Computed values

Compound; Symmetry; Case; Method; Result
HfPdZn₂; F4̄3m; -; WC; "density of states within about 0.2 eV of the Fermi level 0.414 states/eV per atom; mean Fermi velocity 4.789 10⁵ m/s"
Cu₂Ga₂Te₃S; C2; vanadium dopant on a Cu site; r2SCAN+rVV10 with HSE06 band edges; "zero phonon line (hole capture at charge 0) 1.19 eV; relaxation energy (hole capture at charge 0) 0.11 eV; emission peak if radiative (hole capture at charge 0) 1.08 eV; emission width at 300 K (hole capture at charge 0) 0.18 eV"